First-principles data

- MgCuSe<sub>2</sub> (#31): PET-MAD-S 1.6 (machine-learned potential) unit cell volume 185.9 Å³, number of formula units Z 2
- TiAlSi (#153): N12 volume of the unit cell 133.1 Å³, number of formula units Z 3, volume per atom 14.79 Å³
- alpha-sodium antimony disulfide: r2SCAN volume of the unit cell 389.6 Å³, number of atoms in the cell 16
- ordered Ti<sub>0.5</sub>Zr<sub>0.5</sub>N (#187): PBEsol unit-cell volume (4 atoms) 42.21 Å³